RbTlPb2Cl6 (R3) was studied in hybrid DFT (HSE06), where its calculated smallest valence-to-conduction band gap at the same k-point equals 3.712 eV.